DFT results

When CsInCl4 (I41/a) is calculated with r2SCAN+rVV10, the volume of the conventional unit cell (24 atoms) is 829.0 Å³. When Nb2Rh2Ti3 (I4/mmm) is calculated with r2SCAN meta-GGA, the volume of the conventional unit cell is 222.2 Å³ and the number of formula units Z is 2. When Cu2ZnGeS4 (copper zinc germanium sulfide) (Fmm2) is calculated with PET-MAD-S 1.6 (machine-learned potential), the volume of the conventional unit cell is 593.8 Å³ and the number of formula units Z is 4. When Sr2BeAs2 (Cmc21) is calculated with PET-MAD-S 1.6 (machine-learned potential), the volume of the conventional unit cell is 534.1 Å³ and the number of formula units Z is 4. We ran PET-OMat-S (machine-learned potential) on CuLiNa2Se2 (P-6m2) and found that its volume of the conventional unit cell (6 atoms) is 122.9 Å³. We ran r2SCAN+D3(BJ) on NbTaTe2Ti2 (P4mm) and found that its volume of the conventional unit cell is 125.6 Å³, its number of formula units Z is 1 and its volume per atom is 20.94 Å³. We ran optB88-vdW on rock-salt magnesium sulfide (Fm-3m) and found that its volume of the conventional unit cell (Z = 4) is 141.4 Å³. We ran optB88-vdW on SiGe (Imm2) and found that its volume of the conventional unit cell is 269.5 Å³ and its number of atoms in the cell is 12.